Simulation summary

Task: estimate the HSE06 hybrid DFT result for Cs2Sb in Pnma.
Answer: formation energy from the elements -0.47 eV/atom

Q: What does r2SCAN meta-GGA give for CdAlRhS4 in P4122?
A: The formation energy from the elements is -0.94 eV/atom.

Task: estimate the optPBE-vdW result for ordered Mg0.25Cd0.75S in P21/m.
Answer: formation energy from the elements -0.88 eV/atom

Task: estimate the r2SCAN meta-GGA result for CrCoIrPdPtZn3 in Pmma.
Answer: formation energy from the elements -0.35 eV/atom